Task: estimate the r2SCAN+rVV10 shifted to the HSE06 gap result for Fr2 K1 Ta1 Te4 (I4̄2m).
Answer: calculated E_onset − Eg 0.02 eV, direct optical absorption onset E_onset at 10 μm⁻¹ 2.56 eV, direct-transition absorption coefficient α(589 nm) 0.00 per μm and theoretical maximum power conversion efficiency of a 0.5 μm thick solar cell from direct absorption 19.7 %

Q: What does r2SCAN shifted to the HSE06 gap give for Ce1 N2 Sr1 (R3̄m)?
A: The calculated E_onset − Eg is 0.04 eV, the direct optical absorption onset E_onset at 10 μm⁻¹ is 2.39 eV, the direct-transition absorption coefficient α(589 nm) is 0.00 per μm and the theoretical maximum power conversion efficiency of a 0.5 μm thick solar cell from direct absorption is 19.4 %.

Q: What does r2SCAN+rVV10 shifted to the HSE06 gap give for Ga1 Nb4 Te8 (R3m)?
A: The calculated E_onset − Eg is 0.21 eV, the direct optical absorption onset E_onset at 10 μm⁻¹ is 1.01 eV, the direct-transition absorption coefficient α(589 nm) is 21 per μm and the theoretical maximum power conversion efficiency of a 0.5 μm thick solar cell from direct absorption is 20.0 %.

Task: estimate the r2SCAN shifted to the HSE06 gap result for Ag3IF2 (C2/m).
Answer: calculated E_onset − Eg 0.20 eV, direct optical absorption onset E_onset at 10 μm⁻¹ 3.55 eV, direct-transition absorption coefficient α(589 nm) 0.00 per μm and theoretical maximum power conversion efficiency of a 0.5 μm thick solar cell from direct absorption 16.2 %

Task: estimate the r2SCAN shifted to the HSE06 gap + spin-orbit coupling result for At4 Mg1 Rb2 (I4/mmm).
Answer: calculated E_onset − Eg 0.19 eV, direct optical absorption onset E_onset at 10 μm⁻¹ 3.63 eV, direct-transition absorption coefficient α(589 nm) 0.00 per μm and theoretical maximum power conversion efficiency of a 0.5 μm thick solar cell from direct absorption 17.1 %

Q: What does r2SCAN shifted to the HSE06 gap give for h-WO₃ (P6/mmm)?
A: The calculated E_onset − Eg is 1.10 eV, the direct optical absorption onset E_onset at 10 μm⁻¹ is 2.91 eV, the direct-transition absorption coefficient α(589 nm) is 0.00 per μm and the theoretical maximum power conversion efficiency of a 0.5 μm thick solar cell from direct absorption is 4.5 %.

Task: estimate the r2SCAN+rVV10 shifted to the HSE06 gap result for Sr3Ce2ZrAs6 (C2/m).
Answer: calculated E_onset − Eg 0.59 eV, direct optical absorption onset E_onset at 10 μm⁻¹ 1.34 eV, direct-transition absorption coefficient α(589 nm) 46 per μm and theoretical maximum power conversion efficiency of a 0.5 μm thick solar cell from direct absorption 13.3 %

Q: What does r2SCAN shifted to the HSE06 gap give for Bi1 Mg2 O6 Zr1 (R3)?
A: The calculated E_onset − Eg is 1.55 eV, the direct optical absorption onset E_onset at 10 μm⁻¹ is 2.74 eV, the direct-transition absorption coefficient α(589 nm) is 0.00 per μm and the theoretical maximum power conversion efficiency of a 0.5 μm thick solar cell from direct absorption is 3.3 %.

Q: What does r2SCAN shifted to the HSE06 gap give for Cl3 H4 N1 Yb1 (R3)?
A: The calculated E_onset − Eg is 0.42 eV, the direct optical absorption onset E_onset at 10 μm⁻¹ is 4.01 eV, the direct-transition absorption coefficient α(589 nm) is 0.00 per μm and the theoretical maximum power conversion efficiency of a 0.5 μm thick solar cell from direct absorption is 4.5 %.

Task: estimate the r2SCAN+rVV10 shifted to the HSE06 gap result for As2 Ga1 Na3 (Ibam).
Answer: calculated E_onset − Eg 0.08 eV, direct optical absorption onset E_onset at 10 μm⁻¹ 2.00 eV, direct-transition absorption coefficient α(589 nm) 17 per μm and theoretical maximum power conversion efficiency of a 0.5 μm thick solar cell from direct absorption 29.4 %

Task: estimate the r2SCAN+rVV10 shifted to the HSE06 gap result for As1 In1 Se3 (Cmc2₁).
Answer: calculated E_onset − Eg 0.57 eV, direct optical absorption onset E_onset at 10 μm⁻¹ 2.04 eV, direct-transition absorption coefficient α(589 nm) 16 per μm and theoretical maximum power conversion efficiency of a 0.5 μm thick solar cell from direct absorption 16.5 %

Task: estimate the r2SCAN shifted to the HSE06 gap result for AgScSnSe3 (Cmcm).
Answer: calculated E_onset − Eg 0.49 eV, direct optical absorption onset E_onset at 10 μm⁻¹ 1.97 eV, direct-transition absorption coefficient α(589 nm) 25 per μm and theoretical maximum power conversion efficiency of a 0.5 μm thick solar cell from direct absorption 17.7 %

Q: What does r2SCAN shifted to the HSE06 gap give for F6 Ga1 Hg1 (P1̄)?
A: The calculated E_onset − Eg is 0.16 eV, the direct optical absorption onset E_onset at 10 μm⁻¹ is 2.32 eV, the direct-transition absorption coefficient α(589 nm) is 7.4 per μm and the theoretical maximum power conversion efficiency of a 0.5 μm thick solar cell from direct absorption is 22.3 %.

Task: estimate the r2SCAN+U+rVV10 shifted to the HSE06 gap result for Cl10 Cs3 N1 W2 (I4/mmm).
Answer: calculated E_onset − Eg 1.31 eV, direct optical absorption onset E_onset at 10 μm⁻¹ 2.89 eV, direct-transition absorption coefficient α(589 nm) 0.076 per μm and theoretical maximum power conversion efficiency of a 0.5 μm thick solar cell from direct absorption 3.9 %

Task: estimate the r2SCAN+rVV10 shifted to the HSE06 gap result for BaGa2Te4 (P4/nbm).
Answer: calculated E_onset − Eg 1.17 eV, direct optical absorption onset E_onset at 10 μm⁻¹ 2.52 eV, direct-transition absorption coefficient α(589 nm) 0.27 per μm and theoretical maximum power conversion efficiency of a 0.5 μm thick solar cell from direct absorption 8.4 %

Task: estimate the r2SCAN+rVV10 shifted to the HSE06 gap result for K2RuONI5 (Pnma).
Answer: calculated E_onset − Eg 0.25 eV, direct optical absorption onset E_onset at 10 μm⁻¹ 2.77 eV, direct-transition absorption coefficient α(589 nm) 0.00 per μm and theoretical maximum power conversion efficiency of a 0.5 μm thick solar cell from direct absorption 11.9 %

Q: What does r2SCAN+rVV10 shifted to the HSE06 gap give for I2 S2 Sn3 (C2/m)?
A: The calculated E_onset − Eg is 0.18 eV, the direct optical absorption onset E_onset at 10 μm⁻¹ is 2.29 eV, the direct-transition absorption coefficient α(589 nm) is 3.7 per μm and the theoretical maximum power conversion efficiency of a 0.5 μm thick solar cell from direct absorption is 25.7 %.

Task: estimate the r2SCAN shifted to the HSE06 gap result for YbFeOSe (P63mc).
Answer: calculated E_onset − Eg 0.03 eV, direct optical absorption onset E_onset at 10 μm⁻¹ 1.55 eV, direct-transition absorption coefficient α(589 nm) 63 per μm and theoretical maximum power conversion efficiency of a 0.5 μm thick solar cell from direct absorption 31.0 %

Q: What does r2SCAN+U shifted to the HSE06 gap give for Al2 B1 Ca2 Fe1 O16 Si4 (P1̄)?
A: The calculated E_onset − Eg is 0.03 eV, the direct optical absorption onset E_onset at 10 μm⁻¹ is 5.75 eV, the direct-transition absorption coefficient α(589 nm) is 0.00 per μm and the theoretical maximum power conversion efficiency of a 0.5 μm thick solar cell from direct absorption is 4.3 %.

Task: estimate the r2SCAN+U shifted to the HSE06 gap result for Bi1 Mn2 O6 Sc1 (R3).
Answer: calculated E_onset − Eg 0.43 eV, direct optical absorption onset E_onset at 10 μm⁻¹ 1.81 eV, direct-transition absorption coefficient α(589 nm) 28 per μm and theoretical maximum power conversion efficiency of a 0.5 μm thick solar cell from direct absorption 19.3 %

Task: estimate the r2SCAN+U shifted to the HSE06 gap result for BaVMo2O8 (P-3m1).
Answer: calculated E_onset − Eg 0.14 eV, direct optical absorption onset E_onset at 10 μm⁻¹ 2.06 eV, direct-transition absorption coefficient α(589 nm) 20 per μm and theoretical maximum power conversion efficiency of a 0.5 μm thick solar cell from direct absorption 21.8 %

Q: What does r2SCAN+U shifted to the HSE06 gap give for Cr1 Ni5 O24 P6 (R3)?
A: The calculated E_onset − Eg is 0.01 eV, the direct optical absorption onset E_onset at 10 μm⁻¹ is 0.72 eV, the direct-transition absorption coefficient α(589 nm) is 18 per μm and the theoretical maximum power conversion efficiency of a 0.5 μm thick solar cell from direct absorption is 20.2 %.

Q: What does r2SCAN shifted to the HSE06 gap give for Ag6ZnF8 (R-3)?
A: The calculated E_onset − Eg is 0.40 eV, the direct optical absorption onset E_onset at 10 μm⁻¹ is 4.21 eV, the direct-transition absorption coefficient α(589 nm) is 0.00 per μm and the theoretical maximum power conversion efficiency of a 0.5 μm thick solar cell from direct absorption is 9.1 %.

Task: estimate the r2SCAN+U shifted to the HSE06 gap result for MgTiSn(PO4)3 (R3c).
Answer: calculated E_onset − Eg 0.49 eV, direct optical absorption onset E_onset at 10 μm⁻¹ 5.96 eV, direct-transition absorption coefficient α(589 nm) 0.00 per μm and theoretical maximum power conversion efficiency of a 0.5 μm thick solar cell from direct absorption 2.2 %

Q: What does r2SCAN+rVV10 shifted to the HSE06 gap give for Cs3Zr2I9 (P63/mmc)?
A: The calculated E_onset − Eg is 0.19 eV, the direct optical absorption onset E_onset at 10 μm⁻¹ is 1.38 eV, the direct-transition absorption coefficient α(589 nm) is 1.1 per μm and the theoretical maximum power conversion efficiency of a 0.5 μm thick solar cell from direct absorption is 18.8 %.

Task: estimate the r2SCAN+rVV10 shifted to the HSE06 gap result for CuBr-IV (P4/nmm).
Answer: calculated E_onset − Eg 0.03 eV, direct optical absorption onset E_onset at 10 μm⁻¹ 4.41 eV, direct-transition absorption coefficient α(589 nm) 0.00 per μm and theoretical maximum power conversion efficiency of a 0.5 μm thick solar cell from direct absorption 10.5 %

Q: What does r2SCAN shifted to the HSE06 gap give for Ce3 Np1 O8 (R3̄m)?
A: The calculated E_onset − Eg is 0.00 eV, the direct optical absorption onset E_onset at 10 μm⁻¹ is 2.12 eV, the direct-transition absorption coefficient α(589 nm) is 8.9 per μm and the theoretical maximum power conversion efficiency of a 0.5 μm thick solar cell from direct absorption is 24.4 %.

Q: What does r2SCAN+rVV10 shifted to the HSE06 gap give for Ba1 S2 Sn1 (Pmc2₁)?
A: The calculated E_onset − Eg is 0.14 eV, the direct optical absorption onset E_onset at 10 μm⁻¹ is 1.87 eV, the direct-transition absorption coefficient α(589 nm) is 10 per μm and the theoretical maximum power conversion efficiency of a 0.5 μm thick solar cell from direct absorption is 27.9 %.

Q: What does r2SCAN shifted to the HSE06 gap give for Li3 Np1 Sb2 Se6 (C2/m)?
A: The calculated E_onset − Eg is 0.43 eV, the direct optical absorption onset E_onset at 10 μm⁻¹ is 2.58 eV, the direct-transition absorption coefficient α(589 nm) is 0.19 per μm and the theoretical maximum power conversion efficiency of a 0.5 μm thick solar cell from direct absorption is 14.4 %.

Task: estimate the r2SCAN+rVV10 shifted to the HSE06 gap result for Cs2K5O2Br3 (I4/mmm).
Answer: calculated E_onset − Eg 0.09 eV, direct optical absorption onset E_onset at 10 μm⁻¹ 5.34 eV, direct-transition absorption coefficient α(589 nm) 0.00 per μm and theoretical maximum power conversion efficiency of a 0.5 μm thick solar cell from direct absorption 10.8 %

Task: estimate the r2SCAN+rVV10 shifted to the HSE06 gap result for CuIn2Se3I (Cm).
Answer: calculated E_onset − Eg 0.09 eV, direct optical absorption onset E_onset at 10 μm⁻¹ 2.28 eV, direct-transition absorption coefficient α(589 nm) 6.3 per μm and theoretical maximum power conversion efficiency of a 0.5 μm thick solar cell from direct absorption 30.4 %

Q: What does r2SCAN+rVV10 shifted to the HSE06 gap give for MgAs2Te4 (R-3m)?
A: The calculated E_onset − Eg is 0.18 eV, the direct optical absorption onset E_onset at 10 μm⁻¹ is 1.44 eV, the direct-transition absorption coefficient α(589 nm) is 72 per μm and the theoretical maximum power conversion efficiency of a 0.5 μm thick solar cell from direct absorption is 26.6 %.